## CuWF$_8$ (space group #62)
r²SCAN+rVV10 results
remark: the magnetic order is undecided
largest atomic moment: 0.77 μB
magnetisation: 0.09 T
lead of parallel spins over the best other order: 0.0 meV per magnetic atom

## Sm$_2$Cu$_3$O$_6$ (space group #12)
r²SCAN+U results
remark: 4f moments left out
largest atomic moment: 0.61 μB
magnetisation: 0.00 T
lead of parallel spins over the best other order: -47 meV per magnetic atom

## Fe2MoO6 (space group P63/m)
r²SCAN+U results
largest atomic moment: 3.87 μB
magnetisation: 0.00 T
lead of parallel spins over the best other order: -198 meV per magnetic atom

## ordered Hf$_{2.25}$Ti$_{2.75}$Si$_3$ (space group #189)
r2SCAN results
largest atomic moment: 0.22 μB
magnetisation: 0.00 T
size of the spin polarisation at Fermi level: 3 %

## GdHfRh$_2$ (space group #225)
r2SCAN results
remark: the magnetic order is undecided
largest atomic moment: 7.05 μB
magnetisation: 1.11 T
size of the spin polarisation at Fermi level: 13 %
lead of parallel spins over the best other order: 3 meV per magnetic atom

## EuRu$_2$CP (space group #63)
r2SCAN results
largest atomic moment: 6.51 μB
magnetisation: 0.00 T
size of the spin polarisation at Fermi level: 0.00 %
lead of parallel spins over the best other order: -8 meV per magnetic atom

## Pd13Au3 (space group Amm2)
r2SCAN results
largest atomic moment: 0.35 μB
magnetisation: 0.19 T
size of the spin polarisation at Fermi level: 62 %
lead of parallel spins over the best other order: 7 meV per magnetic atom

## ZrFeBi (space group #216)
r2SCAN results
remark: the magnetic order is undecided
largest atomic moment: 1.89 μB
magnetisation: 0.19 T
size of the spin polarisation at Fermi level: 81 %
lead of parallel spins over the best other order: 0.0 meV per magnetic atom

## Ba$_4$Zn$_3$Ga$_5$ (space group #187)
r2SCAN results
remark: the magnetic order is undecided
largest atomic moment: 0.06 μB
magnetisation: 0.00 T
size of the spin polarisation at Fermi level: 8 %

## BaSrMo$_2$O$_6$ (space group #123)
r2SCAN results
largest atomic moment: 0.78 μB
magnetisation: 0.00 T
size of the spin polarisation at Fermi level: 0.00 %
lead of parallel spins over the best other order: -112 meV per magnetic atom

## Dy$_2$NiMnO$_6$ (space group #14)
r²SCAN+U results
remark: 4f moments left out
largest atomic moment: 2.70 μB
magnetisation: 0.54 T
lead of parallel spins over the best other order: 13 meV per magnetic atom

## Ca$_2$Mn$_3$Ni$_3$Al$_2$B$_2$ (space group #183)
r2SCAN results
largest atomic moment: 2.90 μB
magnetisation: 0.00 T
size of the spin polarisation at Fermi level: 0.00 %
lead of parallel spins over the best other order: -7.4 meV per magnetic atom

## Mg2MnWN4 (space group P-1)
r2SCAN results
remark: the magnetic order is undecided
largest atomic moment: 2.13 μB
magnetisation: 0.31 T
size of the spin polarisation at Fermi level: 85 %

## In$_2$V$_2$O$_7$ (space group #12)
r2SCAN results
remark: the magnetic order is undecided
largest atomic moment: 0.77 μB
magnetisation: 0.16 T
lead of parallel spins over the best other order: -1 meV per magnetic atom

## ScTaMn$_4$ (space group #160)
r2SCAN results
largest atomic moment: 2.75 μB
magnetisation: 0.54 T
size of the spin polarisation at Fermi level: 56 %

## YNiTiS$_5$ (space group #143)
r²SCAN+rVV10 results
remark: the magnetic order is undecided
largest atomic moment: 0.61 μB
size of the spin polarisation at Fermi level: 15 %
lead of parallel spins over the best other order: 0.0 meV per magnetic atom

## Co$_8$H (space group #164)
r2SCAN results
largest atomic moment: 1.98 μB
magnetisation: 1.87 T
size of the spin polarisation at Fermi level: 65 %
lead of parallel spins over the best other order: 141 meV per magnetic atom

## Fe$_5$O$_6$ (space group #36)
r²SCAN+U results
largest atomic moment: 3.88 μB
magnetisation: 0.21 T
lead of parallel spins over the best other order: -87 meV per magnetic atom

## Y2Mn2CoGa (space group C2/m)
r2SCAN results
largest atomic moment: 3.59 μB
magnetisation: 0.75 T
size of the spin polarisation at Fermi level: 18 %
lead of parallel spins over the best other order: 8 meV per magnetic atom

## RbBa$_2$Cr$_2$F$_{11}$ (space group #139)
r²SCAN+U results
largest atomic moment: 2.38 μB
magnetisation: 0.00 T
lead of parallel spins over the best other order: -12 meV per magnetic atom

## Cs$_5$NiO$_2$(O$_2$)$_2$ (space group #2)
r²SCAN+U results
remark: the magnetic order is undecided
largest atomic moment: 0.84 μB

## Fe$_3$Co$_7$ (space group #12)
r2SCAN results
largest atomic moment: 3.01 μB
magnetisation: 2.28 T
size of the spin polarisation at Fermi level: 62 %
lead of parallel spins over the best other order: 161 meV per magnetic atom
measured: Fe3Co7 (Im-3m): saturation magnetisation 1.933 T (298 K)

## NbV$_3$O$_8$ (space group #51)
r²SCAN+U results
largest atomic moment: 1.42 μB
magnetisation: 0.37 T

## NaCaOsReO$_6$ (space group #4)
HSE06 results
largest atomic moment: 1.17 μB
magnetisation: 0.00 T

## Sc$_2$Fe$_3$Ru (space group #194)
r²SCAN+rVV10 results
largest atomic moment: 2.63 μB
magnetisation: 0.81 T
size of the spin polarisation at Fermi level: 18 %
lead of parallel spins over the best other order: 35 meV per magnetic atom

## Ti$_3$Mn$_3$GeSi$_2$ (space group #189)
r2SCAN results
largest atomic moment: 3.24 μB
magnetisation: 0.67 T
size of the spin polarisation at Fermi level: 32 %
lead of parallel spins over the best other order: 94 meV per magnetic atom

## GdLuO$_2$(O$_2$) (space group #8)
r2SCAN results
largest atomic moment: 6.84 μB
magnetisation: 0.00 T
lead of parallel spins over the best other order: -1 meV per magnetic atom

## Mn$_4$H$_7$ (space group #194)
r²SCAN+rVV10 results
largest atomic moment: 3.74 μB
magnetisation: 0.00 T
lead of parallel spins over the best other order: -249 meV per magnetic atom

## KGdS2 (space group R-3m)
r2SCAN results
largest atomic moment: 6.97 μB
magnetisation: 0.00 T
lead of parallel spins over the best other order: -2 meV per magnetic atom

## MnCrF$_7$ (space group #20)
r²SCAN+U+rVV10 results
remark: the magnetic order is undecided
largest atomic moment: 2.39 μB
magnetisation: 0.00 T
lead of parallel spins over the best other order: -2 meV per magnetic atom

## YCoC (space group #131)
r2SCAN results
largest atomic moment: 1.38 μB
magnetisation: 0.00 T
size of the spin polarisation at Fermi level: 0.00 %
lead of parallel spins over the best other order: -67 meV per magnetic atom